Computed values

compound & symmetry & functional & remark & result & expt. \\
\hline
rhombohedral K₂SiB₆As & R3̄m, #166 & r²SCAN & - & density 2.73 g/cm³; cohesive energy of the solid 4.79 eV/atom & - \\
tetragonal SmCo₉Si₂ & I4₁/amd, #141 & r²SCAN & - & density 8.25 g/cm³ & - \\
Li2ThP2 & P-3m1 & r²SCAN+rVV10 & - & density 4.97 g/cm³; E_hull (compound itself excluded from the hull) -25 meV per atom; cohesive energy of the solid 4.55 eV/atom & - \\
Ge–Sb–Te glass (35 at.% Ge, 7 at.% Sb and 58 at.% Te) & - & a learned potential & - & density 5.611 g/cm³; atomic density 31.303 atoms/nm³; ⟨CN⟩ 3.067 & - \\
Sc3ZrN4 & I4/mmm & r²SCAN & - & density 5.09 g/cm³; E_hull (compound itself excluded from the hull) -4 meV per atom; cohesive energy of the solid 6.77 eV/atom; density of states at the Fermi energy 0.15 per eV per atom & - \\
rhombohedral As₂TeS₂ & R3̄m, #166 & r²SCAN+rVV10 & - & density 4.96 g/cm³; E_hull (compound itself excluded from the hull) 174 meV per atom; cohesive energy of the solid 2.90 eV/atom & - \\
InZnAlOx glass (In:Zn:Al = 81:12:7) & - & r²SCAN+rVV10 & a learned potential made the glass & density 6.56 g/cm³ & - \\
monoclinic Ir₂SiO₇ & C2/c, #15 & r²SCAN & - & density 9.05 g/cm³; E_hull (compound itself excluded from the hull) 138 meV per atom; cohesive energy of the solid 5.22 eV/atom; density of states at the Fermi energy 0.20 per eV per atom & - \\
hexagonal AgZn₃ & P6₃/mmc, #194 & r²SCAN & - & density 8.54 g/cm³; E_hull (compound itself excluded from the hull) 8 meV per atom; cohesive energy of the solid 1.85 eV/atom; density of states at the Fermi energy 0.21 per eV per atom & - \\
rhombohedral Sc₇HfO₄N₄ & R3̄m, #166 & r²SCAN & - & density 5.68 g/cm³; E_hull (compound itself excluded from the hull) 43 meV per atom; cohesive energy of the solid 6.77 eV/atom; density of states at the Fermi energy 0.30 per eV per atom & - \\
cubic YCo₄Au₃O₁₂ & Im3̄, #204 & r²SCAN+U & - & density 9.39 g/cm³; ΔE_f with SOC -1.212 eV/atom & - \\
rhombohedral LaPaB₄C₂ & R3̄m, #166 & r²SCAN & - & density 7.50 g/cm³; E_hull (compound itself excluded from the hull) 45 meV per atom; cohesive energy of the solid 6.87 eV/atom; density of states at the Fermi energy 0.22 per eV per atom & - \\
tetragonal Zr₄TaAl₃ & I4/mcm, #140 & r²SCAN & - & density 6.53 g/cm³; E_hull (compound itself excluded from the hull) 37 meV per atom; cohesive energy of the solid 5.60 eV/atom; density of states at the Fermi energy 0.60 per eV per atom & - \\
tetragonal ordered Sn₀.₂₅Si₀.₇₅ & P4̄m2, #115 & r²SCAN+rVV10 & - & density 3.62 g/cm³; E_hull (compound itself excluded from the hull) 122 meV per atom; cohesive energy of the solid 4.36 eV/atom & - \\
orthorhombic W₂MnB₂ & Immm, #71 & r²SCAN & - & density 14.03 g/cm³; cohesive energy of the solid 6.68 eV/atom; density of states at the Fermi energy 0.458 per eV per atom & - \\
As–Te–Se–S glass (25 at.% As, 27 at.% Te, 29 at.% Se and 19 at.% S) & - & r²SCAN+rVV10 & a learned potential made the glass & density 4.532 g/cm³; modulus of elasticity in tension 16.873 GPa; CN_avg 2.327; mean bond distance 2.482 Å; energy of formation 0.022 eV/atom & - \\
TiTaOx glass (Ti:Ta = 75:25) & - & r²SCAN+rVV10 & a learned potential made the glass & density 5.083 g/cm³; modulus of elasticity in tension 107.505 GPa; cation coordination number (mean) 5.573; mean bond distance 1.938 Å; energy of formation -3.208 eV/atom & - \\
hexagonal La₅Pb₃ & P6₃/mcm, #193 & r²SCAN+rVV10 & - & density 7.82 g/cm³; E_hull (compound itself excluded from the hull) 1 meV per atom; cohesive energy of the solid 4.55 eV/atom; density of states at the Fermi energy 0.51 per eV per atom & - \\
tetragonal Ta₂Si & I4/mcm, #140 & r²SCAN & - & density 13.49 g/cm³; E_hull (compound itself excluded from the hull) -4 meV per atom; cohesive energy of the solid 7.47 eV/atom; density of states at the Fermi energy 0.47 per eV per atom & density = 13.54 g/cm³ (X-ray) \\
In–Ge–Se glass (10 at.% In, 38 at.% Ge and 52 at.% Se) & - & r²SCAN+rVV10 & a learned potential made the glass & density 5.040 g/cm³; modulus of elasticity in tension 33.084 GPa; CN_avg 3.067; mean bond distance 2.547 Å; energy of formation -0.228 eV/atom & - \\
cubic Zn₂₇O₂₆S & F4̄3m, #216 & HSE06 & - & density 5.59 g/cm³; E_hull (compound itself excluded from the hull) 28 meV per atom & - \\
orthorhombic Sc₅Pt₄Ge₆ & Immm, #71 & r²SCAN & - & density 9.11 g/cm³; E_hull (compound itself excluded from the hull) 36 meV per atom; cohesive energy of the solid 5.41 eV/atom; density of states at the Fermi energy 0.27 per eV per atom & - \\
orthorhombic Sr₄GeSiS₈ & Pmc2₁, #26 & r²SCAN+rVV10 & - & density 3.44 g/cm³; E_hull (compound itself excluded from the hull) 52 meV per atom; cohesive energy of the solid 4.64 eV/atom & - \\
monoclinic Bi₂MnF₁₁ & C2/c, #15 & r²SCAN+U & - & density 5.52 g/cm³ & - \\
monoclinic LaCu₃O₆ & C2/c, #15 & r²SCAN & - & density 5.72 g/cm³; E_hull (compound itself excluded from the hull) 52 meV per atom; cohesive energy of the solid 4.67 eV/atom & - \\
tetragonal CaV₄O₉ & P4/n, #85 & r²SCAN+U & - & density 3.73 g/cm³; E_hull (compound itself excluded from the hull) 8 meV per atom & - \\
tetragonal FePt₃ & I4/mmm, #139 & PBEsol & not the ground state & density 18.57 g/cm³; ⟨d_NN⟩ 2.717 Å; unit cell dimension a 3.885 Å; unit cell dimension c 7.597 Å; ⟨d_NN⟩ (Pt site, 12-fold coordination) 2.727 Å & FePt3 (isoferroplatinum, Pm-3m): density = 18.41 g/cm³ (calculated from X-ray cell) \\
tetragonal ordered Sn₀.₈Ge₀.₂S & I4, #79 & r²SCAN & - & density 4.86 g/cm³ & - \\
monoclinic ZnZrNb₂O₈ & C2/c, #15 & r²SCAN & - & density 5.80 g/cm³; E_hull (compound itself excluded from the hull) 5 meV per atom; cohesive energy of the solid 6.48 eV/atom & - \\
orthorhombic MgTiAg₄ & Cmmm, #65 & r²SCAN & - & density 8.147 g/cm³; ⟨d_NN⟩ 2.808 Å; unit cell dimension a 4.806 Å; b lattice parameter 8.849 Å; unit cell dimension c 4.827 Å; ⟨d_NN⟩ (Ag site, 10-fold coordination) 2.852 Å & - \\
triclinic Sc₂NbO₅ & P1̄, #2 & r²SCAN & - & density 4.78 g/cm³; E_hull (compound itself excluded from the hull) 51 meV per atom; cohesive energy of the solid 7.02 eV/atom & - \\
monoclinic SiPN₃ & P2₁, #4 & r²SCAN & - & density 3.00 g/cm³; E_hull (compound itself excluded from the hull) 10 meV per atom; cohesive energy of the solid 5.30 eV/atom & - \\